Formula & Space group & Functional & Result \\
\hline
Ge3 Ir1 Y3 & C2/m & r²SCAN & N(E_F) with SOC 0.51 per eV per atom \\
Mg14 Sn1 Zn1 & P-6m2 & r²SCAN & N(E_F) with SOC 0.38 per eV per atom \\
Ir1 Se2 Y4 & Cmcm & r2SCAN+rVV10 & N(E_F) with SOC 0.55 per eV per atom \\
Bi1 Ga1 In14 & P4/mmm & r²SCAN & N(E_F) with SOC 0.43 per eV per atom \\
At2 H4 N1 & P4_2/nmc & r2SCAN+rVV10 & N(E_F) with SOC 0.08 per eV per atom \\
Fe1 Se1 Te1 & Pmn2_1 & r²SCAN & N(E_F) with SOC 0.31 per eV per atom \\
La8Au2Zn & C2/m & r²SCAN & N(E_F) with SOC 1.01 per eV per atom \\
Ag3 Ba2 Bi4 Y1 & P-4m2 & r2SCAN+rVV10 & N(E_F) with SOC 0.46 per eV per atom \\
Au1 Cu1 Sb2 Sr2 & P-6m2 & r2SCAN+rVV10 & N(E_F) with SOC 0.012 per eV per atom \\
Au2 Pd1 Sb4 & C2/m & r²SCAN & N(E_F) with SOC 0.48 per eV per atom \\
Ir1 Pa1 Si2 & Cmcm & r²SCAN & N(E_F) with SOC 0.69 per eV per atom \\
Cr1 Pd5 Te1 & P4/mmm & r²SCAN & N(E_F) with SOC 0.68 per eV per atom \\
Ti8V2Ir & C2/m & r²SCAN & N(E_F) with SOC 0.78 per eV per atom; cohesive energy E_c including the spin-orbit interaction 5.03 eV atom⁻¹ \\
Ba5Pb3Cl & C2/m & r²SCAN & N(E_F) with SOC 0.14 per eV per atom \\
La9 Sn2 Y1 & P4/mmm & r²SCAN & N(E_F) with SOC 1.10 per eV per atom \\
Mn2 Np1 Se6 Tl3 & C2/m & r2SCAN+rVV10 & N(E_F) with SOC 0.31 per eV per atom \\